Calculated properties

When Ca8RhPd2 (Cm, #8) is calculated with DFT-r2SCAN, the unit cell volume (22 atoms) is 672.3 Å³.
When Ba2YS3 (P-3m1, #164) is calculated with DFT-PBEsol, the unit cell volume (6 atoms) is 161.3 Å³.